When Pd4Sc4Y5 in I4/m is calculated with DFT-r2SCAN, the resistivity times mean free path along worst axis is 81.2 ×10⁻¹⁶ Ω m².
When Zn5Pd2Sr5 in C2/m is calculated with DFT-r2SCAN, the resistivity times mean free path along worst axis is 28.4 ×10⁻¹⁶ Ω m².
We ran r2SCAN+rVV10 on La4PdTe3 in P2/c and found that its resistivity times mean free path along worst axis is 57.6 ×10⁻¹⁶ Ω m².
When V4MoMn5 in P4/mmm is calculated with DFT-r2SCAN, the resistivity times mean free path along worst axis is 14.8 ×10⁻¹⁶ Ω m² and the spin polarisation of current is 24 %.
When triiron silicide in I4/mmm is calculated with DFT-r2SCAN, the resistivity times mean free path along worst axis is 21.4 ×10⁻¹⁶ Ω m² and the spin polarisation of current is 53 %.
When SnRh2Ti2 in P4/mbm is calculated with DFT-r2SCAN, the resistivity times mean free path along worst axis is 38.6 ×10⁻¹⁶ Ω m².
We ran DFT-r2SCAN on W3B2 in Immm and found that its resistivity times mean free path along worst axis is 14.8 ×10⁻¹⁶ Ω m².
When Zr3Hf2MgN6 in C2/m is calculated with DFT-r2SCAN, the resistivity times mean free path along worst axis is 16.4 ×10⁻¹⁶ Ω m².
We ran DFT-r2SCAN on Ir9CoNb2 in P4/mmm and found that its resistivity times mean free path along worst axis is 26.3 ×10⁻¹⁶ Ω m².
When InVHfC in P63mc is calculated with DFT-r2SCAN, the resistivity times mean free path along worst axis is 98.4 ×10⁻¹⁶ Ω m².
When NiCoNb4 in I422 is calculated with DFT-r2SCAN, the resistivity times mean free path along worst axis is 12.3 ×10⁻¹⁶ Ω m².
We ran DFT-r2SCAN on AuYCaSi3 in Fmmm and found that its resistivity times mean free path along worst axis is 27.4 ×10⁻¹⁶ Ω m².
When FeAlSi in I4mm is calculated with DFT-r2SCAN, the resistivity times mean free path along worst axis is 98.2 ×10⁻¹⁶ Ω m².
We ran DFT-r2SCAN on Sn2GaIn6 in C2/m and found that its resistivity times mean free path along worst axis is 11.8 ×10⁻¹⁶ Ω m².
We ran DFT-r2SCAN on Rh2Ni6Cr3 in P-1 and found that its resistivity times mean free path along worst axis is 20.8 ×10⁻¹⁶ Ω m².
We ran DFT-r2SCAN on Ga2Nb2Ti3 in R-3m and found that its resistivity times mean free path along worst axis is 17.2 ×10⁻¹⁶ Ω m².
When AuNb7 in P4/mmm is calculated with DFT-r2SCAN, the resistivity times mean free path along worst axis is 9.77 ×10⁻¹⁶ Ω m².
When Au3AgBa4 in Pm is calculated with DFT-r2SCAN, the resistivity times mean free path along worst axis is 34.7 ×10⁻¹⁶ Ω m².
We ran DFT-r2SCAN on Ir3SrSi7 in R-3c and found that its resistivity times mean free path along worst axis is 54.4 ×10⁻¹⁶ Ω m².
When Sc6NiS4 in Cmcm is calculated with DFT-r2SCAN, the resistivity times mean free path along worst axis is 38.3 ×10⁻¹⁶ Ω m².
When RhNi5Sc6 in Cmmm is calculated with DFT-r2SCAN, the resistivity times mean free path along worst axis is 8.84 ×10⁻¹⁶ Ω m².
When AuZr2Ge2 in P4/mbm is calculated with DFT-r2SCAN, the resistivity times mean free path along worst axis is 46.9 ×10⁻¹⁶ Ω m².
We ran DFT-r2SCAN on TiMnSb in Pnma and found that its resistivity times mean free path along worst axis is 81.6 ×10⁻¹⁶ Ω m² and its spin polarisation of current is -57 %.
When Al4IrNiSr2 in Amm2 is calculated with DFT-r2SCAN, the resistivity times mean free path along worst axis is 28.3 ×10⁻¹⁶ Ω m².